First-principles data

With r2SCAN+U, we obtain for BaMnB2O5 (space group P21/c) a bulk over shear modulus of 2.24, a longitudinal sound speed of 5.42 km/s, a transverse sound speed of 2.86 km/s, a mean sound speed of 3.20 km/s, a Debye temperature of 405 K and a minimum lattice thermal conductivity of 1.1 W/(m K).
With HSE06, we obtain for RbPdIO6 (space group P312) a calculated least direct gap of 3.34 eV, a calculated band gap with spin-orbit coupling of 3.28 eV and a calculated least direct gap with spin-orbit coupling of 3.28 eV.
Calculations on PdN2F3 (space group C2/m) with r2SCAN+rVV10 and HSE06 yield a static permittivity of 4.2.
With r2SCAN0, we obtain for AlIn3As2Sb2 (space group Pmm2) (under uniaxial strain of +3% in the [010] direction, other dimensions fixed) a calculated smallest direct gap of 1.151 eV.
With r2SCAN with HSE06 band edges, we obtain for Li on Zn's site in ZnWN2 (space group P63/mmc) (remark: Its formation energy is below zero at every Fermi level, so either the crystal takes up this defect in bulk, or a competing phase that would limit it isn't listed) a transition level above valence band (0/-1) of 0.01 eV and a transition level below conduction band (0/-1) of 0.95 eV.
Calculations on stolzite (WPbO4) with SCAN yield an elastic constant C33 of 112 GPa, an elastic constant C44 of 24.5 GPa and an elastic constant C66 of 44.2 GPa.
Calculations on Ni(001) on ZnWO4(010) (wolframite structure) with r2SCAN+rVV10 (remark: this method failed a lab check: a work of adhesion's change between two substrates) yield a work of separation of 1.33 J/m², a work of adhesion (at most twice the metal's surface energy) of 1.33 J/m² and a contact angle of 123 degrees.
Calculations on InZn2Au4Mg (space group R-3m) with r2SCAN yield a unscreened plasma energy of free electrons of 8.34 eV, a least unscreened plasma energy over polarisations of 8.07 eV, a plasmonic quality −ε1/ε2 at 633 nm of 1.0, a sunlight absorbed by an opaque piece of 18 %, a daylight through a 10 nm film of 17 % and a width of hyperbolic range of 0.00 eV.
With HSE06, we obtain for a randomly mixed alloy of BaZr0.7Si0.3(PO4)2 (space group C2/m) a calculated band gap with spin-orbit coupling of 6.16 eV, a calculated least direct gap of 6.22 eV and a calculated gap bowing of 1.78 eV.
With r2SCAN, we obtain for Sn 3d in dolomite-type CaSnB2O6 (reference: white tin, in space group 141) a binding energy from the valence band top of 484.66 eV, a binding energy shift of -0.24 eV, an initial state part of the shift of -2.37 eV and a screening part of the shift of 2.14 eV.
With r2SCAN, we obtain for HfLiCsS3 (space group Cmcm) a hole mass (along a) of 0.31 m_e, a hole mass (along c) of 0.73 m_e and a hole mass (along b) of 12 m_e.
Calculations on C2H10Cl4N2Zn (space group P212121) with r2SCAN+rVV10 yield an energy above hull of 54 meV/atom, a cohesive energy of 3.57 eV/atom and a density of 1.95 g/cm³.
With r2SCAN, we obtain for SnRhFeTi (space group F-43m) a shear modulus of 71.8 GPa, a Young's modulus of 189 GPa, a Poisson ratio of 0.31, a density of 8.98 g/cm³, a hydrostatic bulk modulus of 169 GPa and a universal anisotropy index of 0.50.
Calculations on C15H10BrClO (space group P-1) with r2SCAN+rVV10 yield an energy above hull of 217 meV/atom, a cohesive energy of 5.21 eV/atom and a density of 1.77 g/cm³.
With r2SCAN, we obtain for TlTh2H4 (space group I4/mcm) a field gradient Vzz (H) of 0.27 ×10²¹ V/m², a field gradient's asymmetry (H) of 0.17, a quadrupole coupling size (H) of 0.019 MHz and a highest NQR line (H) of 0.015 MHz.
Calculations on Al2ZnGeN4 (space group I-42m) with PBEsol, with HSE06's band energies yield a momentum relaxation time of holes of 35 fs, a hole mobility along c, where the crystal is tetragonal, trigonal or hexagonal of 46 cm²/(V s), a hole mobility from full matrix elements, along the best axis of 56 cm²/(V s), a size of the Seebeck coefficient with 10¹⁸ holes per cm³, by that model of 590 μV/K, a holes' density-of-states mass on HSE06's bands of 3.06 mₑ and an electron mobility in the basal plane, where the crystal is tetragonal, trigonal or hexagonal of 980 cm²/(V s).
With r2SCAN, we obtain for Ta4NbRh5 (space group P4/mmm) a colour CIELAB (L*) of 81, a colour CIELAB (a*) of -4, a colour CIELAB (b*) of 1 and a colour CIELAB (C*) of 4.
Calculations on TaCr2Ba3O9 (space group Ama2) with r2SCAN+U yield an electron mass (along c) of 1.9 m_e and an electron mass (along b) of 3.1 m_e.
Calculations on PdCa4 (space group I41/amd) with r2SCAN yield an elastic constant (C11) of 48.6 GPa, an elastic constant (C12) of 15.9 GPa, an elastic constant (C13) of 16.5 GPa, an elastic constant (C33) of 34.8 GPa, an elastic constant (C44) of 14.1 GPa and an elastic constant (C66) of 12.9 GPa.
With G0W0+BSE, we obtain for TaKF6 (space group P42/mcm) (in the AgTaF6 lattice) a binding energy of the lowest direct exciton of 3.999 eV, an energy of the lowest bright exciton of 8.089 eV and a refractive index at 589 nm with excitons of 1.444.
With r2SCAN, we obtain for Pd5MgSb (space group P4/mmm) an absorption of a small sphere in water (400 to 700 nm) of 17 μm²/μm³ and an absorption of a small sphere in water (700 to 1350 nm) of 3.9 μm²/μm³.
Calculations on MoFe3O6 (space group R3) with r2SCAN+U yield a shear modulus of 83 GPa and a Young's modulus of 221 GPa.
Calculations on GeTiSe3 (space group R-3) with r2SCAN+rVV10 yield a density of states within about 0.2 eV of the Fermi level of 0.518 states/eV per atom, a spin polarisation near the Fermi level of 65.43 % and a largest spin moment on one atom of 0.274 μB.
Calculations on GaZn3Pt4La2 (space group P-4m2) with r2SCAN yield a width of hyperbolic range of 0.00 eV and a mean interband ε2 from 800 to 2500 nm of 46.